First-principles data

Formula & Symmetry & Theory & Result \\
\hline
K2NaPbF8 & P2/m, No. 10 & DFT-HSE06 & maximum absolute local magnetic moment on F (atomic-sphere integration) 0.48 μB \\
Co2AsP & Pmc21 & DFT-HSE06 & maximum absolute local magnetic moment on Co (atomic-sphere integration) 0.64 μB \\